Simulation summary

Sn7Zr10 in P-31m was studied in r²SCAN+rVV10, where its elongation of the equilibrium crystal habit equals 1, its particle flatness (Wulff model) equals 1.03, its percentage area of the main crystallographic form in the equilibrium habit equals 23 %, its ⟨γ⟩_Wulff equals 1.73 J/m2, its formation energy at a particle size of 5 nm equals -0.376 eV atom⁻¹ and its sphericity (Wulff construction) equals 0.97.
Sc3MgIn4 in I4/mmm was studied in r2SCAN meta-GGA, where its elongation of the equilibrium crystal habit equals 1.16, its particle flatness (Wulff model) equals 1, its ⟨γ⟩_Wulff equals 1.04 J/m2, its formation energy at a particle size of 5 nm equals -0.289 eV atom⁻¹ and its sphericity (Wulff construction) equals 0.94.
Within r2SCAN meta-GGA, C5NSc12 in C2/m is found to have an elongation of the equilibrium crystal habit of 1, a particle flatness (Wulff model) of 1.25, a percentage area of the main crystallographic form in the equilibrium habit of 34 %, a ⟨γ⟩_Wulff of 1.339 J/m2, a formation energy at a particle size of 5 nm of -0.515 eV atom⁻¹ and a sphericity (Wulff construction) of 0.89.
Within r²SCAN+rVV10, BaSc2Te4 in Pnma is found to have an elongation of the equilibrium crystal habit of 1.13, a particle flatness (Wulff model) of 1, a percentage area of the main crystallographic form in the equilibrium habit of 24 %, a ⟨γ⟩_Wulff of 0.63 J/m2, a formation energy at a particle size of 5 nm of -1.507 eV atom⁻¹ and a sphericity (Wulff construction) of 0.948.
AsLaSe in Pnma was studied in r2SCAN meta-GGA, where its elongation of the equilibrium crystal habit equals 1.01, its particle flatness (Wulff model) equals 1.55, its percentage area of the main crystallographic form in the equilibrium habit equals 57 %, its ⟨γ⟩_Wulff equals 0.563 J/m2, its formation energy at a particle size of 5 nm equals -1.654 eV atom⁻¹ and its sphericity (Wulff construction) equals 0.86.
Within r2SCAN meta-GGA, Co5Fe in Cmmm is found to have an elongation of the equilibrium crystal habit of 1.08, a particle flatness (Wulff model) of 1, a percentage area of the main crystallographic form in the equilibrium habit of 36 %, a ⟨γ⟩_Wulff of 2.61 J/m2, a formation energy at a particle size of 5 nm of 0.210 eV atom⁻¹ and a sphericity (Wulff construction) of 0.96.
Al3Fe8 in R-3m was studied in r²SCAN+rVV10, where its elongation of the equilibrium crystal habit equals 1, its particle flatness (Wulff model) equals 1, its ⟨γ⟩_Wulff equals 2.474 J/m2, its formation energy at a particle size of 5 nm equals 0.063 eV atom⁻¹ and its sphericity (Wulff construction) equals 0.96.
Within r²SCAN+rVV10, Ag2CaCd10 in Fmmm is found to have an elongation of the equilibrium crystal habit of 1.02, a particle flatness (Wulff model) of 1.04, a percentage area of the main crystallographic form in the equilibrium habit of 35 %, a ⟨γ⟩_Wulff of 0.89 J/m2, a formation energy at a particle size of 5 nm of 0.021 eV atom⁻¹ and a sphericity (Wulff construction) of 0.97.
Within r²SCAN+rVV10, Cs2MgS3 in Pbcm is found to have an elongation of the equilibrium crystal habit of 1.86, a particle flatness (Wulff model) of 1.1, a percentage area of the main crystallographic form in the equilibrium habit of 31 %, a ⟨γ⟩_Wulff of 0.31 J/m2, a formation energy at a particle size of 5 nm of -1.218 eV atom⁻¹ and a sphericity (Wulff construction) of 0.87.
Within r2SCAN meta-GGA, GeSi64 in P-43m is found to have an elongation of the equilibrium crystal habit of 1, a particle flatness (Wulff model) of 1, a ⟨γ⟩_Wulff of 1.32 J/m2, a formation energy at a particle size of 5 nm of 0.275 eV atom⁻¹ and a sphericity (Wulff construction) of 0.97.